First-principles data

* GeSi₂Sn (space group P4̄m2, No. 115), 1:1 superlattice: HSE calculated band-gap energy 0.79 eV
* B₂Co₃Y (space group P6/mmm, No. 191): r2SCANh (remark: in its own antiferromagnetic order) magnetic moment 0.00 μ_B/atom
* Mg₂N₃Ta (space group Cmc2₁, No. 36): r²SCAN spontaneous polarization 101 μC/cm², upper limit of the energy barrier to polarisation reversal 41.0 meV atom⁻¹, polar double-well depth (upper bound) -30.5 meV atom⁻¹, upper bound on the ideal switching field 10.2 MV/cm, energy difference ΔE (non-polar reference minus polar structure) -30.5 meV atom⁻¹
* CrNiPt2 (space group P4/mmm): r²SCAN (remark: metallic, and in good metals electrons carry most of the heat) ratio of bulk to shear moduli (K/G) 1.94, vl 4.93 km/s, transverse sound velocity 2.72 km/s, average sound velocity 3.04 km/s, θD 378 K, amorphous limit of the lattice thermal conductivity 1.0 W/(m·K)
* B2 GaRh(110) surface (space group Pm3̄m, No. 221): r²SCAN (remark: on (110), next to Rh) r2SCAN E_act for H₂_ads dissociation 0.07 eV, r2SCAN saddle-point energy for H₂ dissociation -0.39 eV, dissociative chemisorption energy of H₂ with fragments on neighbouring sites at the r²SCAN level -0.44 eV
* Mg4ZnO5 (space group Immm), at 2 GPa: GGA-PBEsol lowest zone-center optical phonon frequency (negative if imaginary) 138.8 cm^-1, orientation-averaged phonon thermal conductivity at 300 K 20.33 W/(m·K), orientation-averaged phonon thermal conductivity at 300 K for isotopically pure material 21.18 W/(m·K)
* L12 Al₃U: r²SCAN (remark: not the ground state) DOS within ~0.4 eV of EF 0.736 states/eV per atom, spin polarization around the Fermi energy 42.68 %, maximum site-projected spin moment 2.260 μB
* K₂NpO₄ (space group I4/mmm, No. 139): HSE calculated band-gap energy 3.60 eV
* LiSb3O4Cl2 (space group Amm2), +3% biaxial strain in the (100) plane, other dimensions held: HSE lowest zone-center optical phonon frequency (negative if imaginary) 35.85 cm^-1
* SrZn2Ga2 (space group I4/mmm): r²SCAN formation energy per atom -0.38 eV per atom
* C₅H₉N₂O₈Yb (space group C222₁, No. 20): r2SCAN+rVV10 electron effective mass mn* (density of states) 16 m0, 300 K effective density of conduction-band states NC 1.5e+21 cm⁻³, energy separation to the next conduction band of the same spin 0.00 eV, ΔE from CBM to opposite-spin CBM 3.70 eV, mh* (DOS) 17 m0, effective density of states in the valence band at 300 K 1.8e+21 cm⁻³
* IO₈S₂Tl (space group C2/m, No. 12): r2SCAN shifted to the HSE06 gap zero-frequency electronic refractive index 1.80, high-frequency dielectric constant 3.26, index of refraction n for 589 nm light 1.85, Δn (long-wavelength limit) 0.298, birefringence (λ = 589 nm) 0.339, Abbe number (νd) 22
* Ag₂CdSeSiTe₃ (space group Cm, No. 8), electrons as charge carriers: HSE06 + spin-orbit coupling S (300 K, doping 1e+18 cm⁻³) -230 μV K⁻¹, S (300 K, doping 1e+19 cm⁻³) -82 μV K⁻¹, S (300 K, doping 1e+20 cm⁻³) -44 μV K⁻¹
* AmEu₂O₆Ta (space group P2₁/c, No. 14): r²SCAN calculated band-gap energy 0.12 eV
* MgPb₄S₂Se₃ (space group R3m, No. 160): r²SCAN calculated minimum direct band gap 1.494 eV
* perovskite IrO₃Sr(001) surface (space group Pnma, No. 62), d_slab = 11.0 Å: GGA-PBEsol surface IP 5.01 eV